Calculated properties

| Compound | Symmetry | System | Method | Remark | Result |
|---|---|---|---|---|---|
| SrCeNi2Ge4 | Amm2 | - | r2SCAN meta-GGA | - | plasma frequency ωp 3.03 eV; root-mean-square Fermi velocity 3.93 ×10⁵ m/s; electrical resistivity times electron MFP 23.0 ×10⁻¹⁶ Ω m²; minimum plasma frequency 2.44 eV; maximum Drude plasma frequency 3.43 eV; resistivity × MFP along the best axis 19.3 ×10⁻¹⁶ Ω m² |
| MnFeGa2Rh4O12 | P1 | - | r2SCAN+U | - | m_net per magnetic atom (spins free to rotate) 0.50 μ_B |
| Ba3In2O5Te | P4/mmm | - | r2SCAN meta-GGA | has imaginary modes | most negative vibrational frequency of the lattice -25 cm^-1 |
| uzonite (As4S5) | - | nitrogen in an interstitial position (N_i) | r2SCAN+rVV10, against HSE06's band edges | - | donor transition level below the conduction band minimum 1.75 eV; EA − EV 1.27 eV; depth ΔE of the deepest defect level from the closer of Ec and Ev 1.25 eV |
| a-O0.6La0.4 | - | antimony-for-lanthanum substitution (Sb_La) | HSE06 hybrid DFT | this method failed its lab check; a learned potential made the glass | standard deviation over sites of the +2/+1 transition level above the valence band edge 0.39 eV; standard deviation over sites of the +1/0 transition level above the valence band edge 0.44 eV; standard deviation over sites of the 0/-1 transition level above the valence band edge 0.29 eV; standard deviation over sites of the +2/0 transition level above the valence band edge 0.38 eV |
| Sc2PdPt3Si4 | P-4m2 | - | r2SCAN meta-GGA | - | plasma frequency ωp 4.55 eV; root-mean-square Fermi velocity 5.18 ×10⁵ m/s; electrical resistivity times electron MFP 13.2 ×10⁻¹⁶ Ω m²; minimum plasma frequency 4.31 eV; maximum Drude plasma frequency 4.66 eV; resistivity × MFP along the best axis 12.3 ×10⁻¹⁶ Ω m² |
| Ba2LaPaS6 | P2_1/c | - | r2SCAN+rVV10 | - | avg. Bader charge (Ba) 1.53 e; avg. Bader charge (La) 1.92 e; avg. Bader charge (Pa) 2.37 e; avg. Bader charge (S) -1.22 e |
| CuScS2 | P3m1 | - | r2SCAN meta-GGA | - | one-dimensional rms displacement of Cu atoms at 0 K 0.051 angstrom; one-dimensional rms displacement of Sc atoms at 0 K 0.048 angstrom; one-dimensional rms displacement of S atoms at 0 K 0.049 angstrom |
| TiFeNiAl | F-43m | +1.5% biaxial strain parallel to (001) | PET-OMat-S (machine-learned potential) | - | lowest zone-center optical phonon frequency (negative if imaginary) 197.4 cm^-1 |
| Tl2InSe3 | C2/c | - | r2SCAN+rVV10 | - | g(EF) 0.31 per eV per atom |
| BiIn2GaS6 | P21/m | Mg on Ga's site | r2SCAN+rVV10 with HSE06 band edges | - | no. of unpaired e⁻ (charge 0) 1; no. of unpaired e⁻ (charge -1) 0.00 |
| C18H16 | P21/c | - | HSE06 hybrid DFT | - | computed bandgap energy 4.21 eV |
| BaZrO3 | R-3c | holes | HSE06+SOC | - | max. power factor/τ (T = 300 K) 36 ×10¹⁰ W/(m K² s); max. power factor/τ (T = 600 K) 67 ×10¹⁰ W/(m K² s); max. power factor/τ (T = 900 K) 85 ×10¹⁰ W/(m K² s) |
| D019 NbCo3 | - | - | r2SCAN meta-GGA | - | partial DOS of Nb 4d states at EF per eV and Nb atom 0.38; partial DOS of Co 3d states at EF per eV and Co atom 0.59 |
| LaNi2Ir | R-3m | - | r2SCAN meta-GGA | - | real permittivity ε′ at 633 nm -3.1; imaginary permittivity ε″ at 633 nm 23 |
| Y3Mg3PtCuAu | P-6 | - | r2SCAN meta-GGA | - | ε2 at 0.5 eV excluding the intraband (Drude) term 84; ε2 at 0.75 eV excluding the intraband (Drude) term 53; ε2 at 1 eV excluding the intraband (Drude) term 30; ε2 at 1.25 eV excluding the intraband (Drude) term 22; ε2 at 1.5 eV excluding the intraband (Drude) term 20; ε2 at 2 eV excluding the intraband (Drude) term 17 |